Calculated properties

We ran DFT-r2SCAN on La<sub>3</sub>SbO<sub>3</sub> in C2/m, no. 12 and found that its vibrational entropy at 50 K is 25.9 J/(mol K), its vibrational entropy at 100 K is 77.7 J/(mol K), its vibrational entropy at 200 K is 161.7 J/(mol K), its vibrational entropy at 298 K is 221.9 J/(mol K), its vibrational entropy at 600 K is 337.4 J/(mol K) and its vibrational entropy at 1000 K is 424.9 J/(mol K).
We ran DFT-r2SCAN on Zr<sub>3</sub>AlN<sub>2</sub> in P6<sub>3</sub>/mmc, no. 194 and found that its vibrational entropy at 50 K is 5.4 J/(mol K), its vibrational entropy at 100 K is 30.0 J/(mol K), its vibrational entropy at 200 K is 85.8 J/(mol K), its vibrational entropy at 298 K is 131.4 J/(mol K), its vibrational entropy at 600 K is 225.6 J/(mol K) and its vibrational entropy at 1000 K is 300.0 J/(mol K).
When Ge<sub>8</sub>Te<sub>7</sub>Se in R3m, no. 160 is calculated with r2SCAN+rVV10, the vibrational entropy at 50 K is 117 J/(mol K), the vibrational entropy at 100 K is 302 J/(mol K), the vibrational entropy at 200 K is 549 J/(mol K), the vibrational entropy at 298 K is 702 J/(mol K), the vibrational entropy at 600 K is 978 J/(mol K) and the vibrational entropy at 1000 K is 1181 J/(mol K).
We ran r2SCAN+U on MnMgSiO<sub>5</sub> in P-1, no. 2 and found that its vibrational entropy at 50 K is 4.0 J/(mol K), its vibrational entropy at 100 K is 20.0 J/(mol K), its vibrational entropy at 200 K is 66.4 J/(mol K), its vibrational entropy at 298 K is 112.0 J/(mol K), its vibrational entropy at 600 K is 221.6 J/(mol K) and its vibrational entropy at 1000 K is 316.0 J/(mol K).